DFT results

Crystal; Symmetry; System; Method; Result; expt.
NaLi4F5; R-3m, no. 166; -; r²SCAN; total magnetic moment per atom 0.00 μB/atom; -
Ag2CoF6; Pc; -; r²SCAN; average volume per atom 14.3 A^3/atom; -
Fe2RhP; I-4, no. 82; -; r²SCAN; "ρ 8.22 g/cm3; decomposition energy (negative if stable) 90 meV per atom; cohesive energy 4.90 eV/atom; density of states at the Fermi level 0.58 per eV per atom"; -
TiGeSi; C2/c; (100) surface, 8.5 Å film; r²SCAN; E_surf 1.63 J m⁻²; -
AgFe(SO4)2; C2/m, no. 12; -; r²SCAN; computed band-gap energy 0.94 eV; -
Zn4SO3; P-43m, no. 215; -; GGA-PBEsol; "Voigt–Reuss–Hill shear modulus 37.67 GPa; aggregate Young's modulus Y (VRH) 102.5 GPa; highest Gamma-point phonon wavenumber of the calculated cell 466.6 cm⁻¹; energy of mixing ΔE_mix (reference states: ZnS and ZnO, both in space group F-43m) 74.15 meV per atom; ν_VRH 0.360; longitudinal wave velocity of the polycrystalline aggregate 5.720 km/s"; -
Cu; Fm-3m; (111) surface, 10.5 Å film; rSCAN; E_surf 1.54 J m⁻²; Cu (Fm-3m): mean surface energy = 1.725 J/m² (crystal-vapor)
ZrVF6; Fm-3m, no. 225; -; r²SCAN; "ρ 3.15 g/cm3; decomposition energy (negative if stable) -1 meV per atom; cohesive energy 5.62 eV/atom"; -
PbHg2S3; C2, no. 5; -; r²SCAN with spin-orbit coupling; valley splitting at the valence band maximum (r2SCAN) 9 meV; -
Ba5Ge2Bi; I4/mcm, no. 140; -; r²SCAN; "largest atomic magnetic moment 0.05 μB; net magnetization 0.04 T; magnitude of the spin polarisation of the Fermi-level density of states 58 %; energy by which FM order is favored over the best competing order 35 meV per magnetic atom"; -
NaVSi2O6; C2/c, no. 15; double counting: following, kelvin: 600; PBEsol+DMFT at 600 K; magnetic-ion contribution to the states at the poorer edge of that gap 87 %; -
Lu3Ru3GeAs2; P-62m, no. 189; -; r²SCAN; r2SCAN resistivity of a square wire of width 8 nm at 300 K 6.5 μΩ cm; -